{"formula": "BaSr3O8", "sg": "Immm, #71", "xc": "RPA@r2SCAN", "formation energy per atom [eV/atom]": -2.14}
{"formula": "CoRhAs", "sg": "Pnma, #62", "xc": "r2SCAN", "formation energy per atom [eV/atom]": -0.17}
{"formula": "KScPuBr6", "sg": "P-31c", "xc": "r2SCAN+U", "formation energy per atom [eV/atom]": -1.96}
{"formula": "MnAu4Zn5", "sg": "P4/mmm, #123", "xc": "r2SCAN", "formation energy per atom [eV/atom]": -0.20}
{"formula": "epsilon-TiO", "lab value": "TiO (phase not stated): formation enthalpy = -124.15 kcal/mol, or -2.6918 eV/atom (298 K)", "xc": "r2SCAN", "formation energy per atom [eV/atom]": -2.80}
{"formula": "Sc2Pd6B", "sg": "R-3m", "xc": "r2SCAN", "formation energy per atom [eV/atom]": -0.81}
{"formula": "PbIn2I8", "sg": "C2/m, #12", "xc": "r2SCAN+rVV10", "formation energy per atom [eV/atom]": -0.62}
{"formula": "ScZrSb2", "sg": "R-3m", "xc": "r2SCAN+rVV10", "formation energy per atom [eV/atom]": -0.93}
{"formula": "Hf4GaS8", "sg": "F-43m, #216", "xc": "PBEsol", "formation energy per atom [eV/atom]": -1.44}
{"formula": "CuCd3Cl8", "sg": "C2/m, #12", "xc": "r2SCAN+U+rVV10", "formation energy per atom [eV/atom]": -1.18}
{"formula": "CsRbSeO3", "sg": "P-3m1", "xc": "r2SCAN", "formation energy per atom [eV/atom]": -1.60}
{"formula": "Sc3Sb2Te", "sg": "Immm, #71", "xc": "r2SCAN+rVV10", "formation energy per atom [eV/atom]": -1.23}
{"formula": "Zr3RhPt2ZnIn2", "sg": "Amm2", "xc": "r2SCAN", "formation energy per atom [eV/atom]": -0.85}
{"formula": "LiCu2SbS4", "sg": "I-4, #82", "xc": "MS2", "remark": "doubtful: it includes the strain energy of another functional's geometry", "formation energy per atom [eV/atom]": -0.43}
{"formula": "TaW5Si2", "sg": "Pmma, #51", "xc": "r2SCAN", "formation energy per atom [eV/atom]": -0.14}
{"formula": "Ni3Al13", "sg": "R3c, #161", "xc": "r2SCAN", "formation energy per atom [eV/atom]": -0.21}
{"formula": "SrPbO2", "sg": "Pmc21, #26", "xc": "HSE06", "remark": "doubtful: it includes the strain energy of another functional's geometry", "formation energy per atom [eV/atom]": -1.86}